Calculations on IrSb2 (space group P21/c) with r2SCAN yield a temperature coefficient of the conduction band edge at 300 K (fixed lattice) of -0.33 meV/K, a zero-point renormalization of the conduction band minimum at fixed lattice parameters of -37 meV and a phonon-induced CBM shift at T = 300 K in a fixed cell of -113 meV.
With r2SCAN, we obtain for ordered CdTe0.25Se0.75 (space group No. 25) a temperature coefficient of the conduction band edge at 300 K (fixed lattice) of -0.12 meV/K, a zero-point renormalization of the conduction band minimum at fixed lattice parameters of -17 meV and a phonon-induced CBM shift at T = 300 K in a fixed cell of -48 meV.